Calculated properties

HSE06+D3 predicts that AsS2 (C2, #5) has a calculated direct gap E_g,dir of 3.111 eV.